Computed values

- cubic MnPd$_{2}$Pb (space group Fm$\bar{3}$m, No. 225): HSE06 softest optical mode frequency at q = 0 (negative if unstable) 89.38 cm^-1
- monoclinic Rb$_{4}$MgCdPb$_{2}$ (space group C2/m, No. 12): r²SCAN electron DOS effective mass 0.19 mₑ, N$_{C}$ (300 K) 2e+18 cm⁻³, energy difference between the first and second conduction bands 0.03 eV, m$_{h}$* 1.2 mₑ, valence-band density-of-states effective mass 1.5 mₑ, valence-band effective DOS at 300 K 4.7e+19 cm⁻³
- manganese cordierite Mn$_{2}$Al$_{4}$Si$_{5}$O$_{18}$: r²SCAN+U electron DOS effective mass 0.56 mₑ, N$_{C}$ (300 K) 1e+19 cm⁻³, ΔE to next CB (same spin) 0.91 eV, valence-band density-of-states effective mass 22 mₑ, valence-band effective DOS at 300 K 2.6e+21 cm⁻³, VB1–VB2 splitting in the spin channel of the VBM 0.01 eV
- zinc-blende SiGe, O$_{\mathrm{i}}$-Sn$_{\mathrm{Ge}}$ associate, ordered alloy structure: HSE06 (remark: Sn_Ge–O_i(0) can rearrange into a lower defect; Sn_Ge(0) can rearrange into a lower defect) E$_{b}$ for E$_{F}$ at the VBM (energy cost of separating the pair) -0.10 eV, E$_{b}$ for E$_{F}$ at midgap (energy cost of separating the pair) -0.10 eV, E$_{b}$ for E$_{F}$ at the CBM (energy cost of separating the pair) -0.10 eV, E$_{b}$ for neutral defects (energy cost of separating the pair) -0.10 eV
- tetragonal YZnAsO (space group P4/nmm, No. 129), mobile electrons: r²SCAN with spin–orbit coupling thermoelectric power (TEP) at 300 K with doping of 1e+18 per cubic centimetre -609 μV K⁻¹, thermoelectric power (TEP) at 300 K with doping of 1e+19 per cubic centimetre -412 μV K⁻¹, thermoelectric power (TEP) at 300 K with doping of 1e+20 per cubic centimetre -225 μV K⁻¹, thermoelectric power (TEP) at 300 K with doping of 1e+21 per cubic centimetre -82 μV K⁻¹
- SrRuO4 (space group I41/a), (112) surface, ending in O over O: r²SCAN vertical relaxation of surface oxygen (negative towards the centre of the slab) 0.05 Å
- YNbB4 (space group Immm): r²SCAN electric field gradient V$_{zz}$ at B 0.42 ×10²¹ V/m², B-site field-gradient asymmetry parameter 0.99, magnitude of the B quadrupole coupling constant 0.417 MHz, highest-frequency B NQR line 0.240 MHz
- tetragonal Ce$_{2}$Ni$_{2}$In (space group P4/mbm, No. 127): r²SCAN electron occupation of the 5s subshell per indium atom 1.1, occupied In 5s band centre relative to E$_{F}$ -5.67 eV, electron occupation of the 5p subshell per indium atom 2.0, occupied In 5p band centre relative to E$_{F}$ -1.99 eV
- monoclinic Ni(C$_{2}$H$_{8}$N$_{2}$)(C$_{2}$O$_{4}$) (space group C2/m, No. 12): r²SCAN+rVV10 and HSE06 high-frequency dielectric constant ε$_{∞}$ 2.67, lattice contribution to the static dielectric constant 1.04, refraction index 1.63, birefringence 0.182, optical reflectivity at photon energies below E$_{g}$ 0.058, electronic polarizability 13.4 Å³ per formula unit
- tetragonal Sr$_{2}$FeSbO$_{6}$ (space group I4/m, No. 87): r²SCAN+U largest sphere-integrated spin magnetic moment 4.01 Bohr magnetons
- HfCo4Ge6 (space group I-42m): r²SCAN calculated band-gap energy (incl. SOC) 0.00 eV
- hexagonal SrIn$_{2}$P$_{2}$ (space group P6$_{3}$/mmc, No. 194), mobile electrons: HSE06 with spin–orbit coupling peak thermoelectric power factor per relaxation time at 300 K 27 ×10¹⁰ W/(m K² s), peak thermoelectric power factor per relaxation time at 600 K 66 ×10¹⁰ W/(m K² s), peak thermoelectric power factor per relaxation time at 900 K 110 ×10¹⁰ W/(m K² s)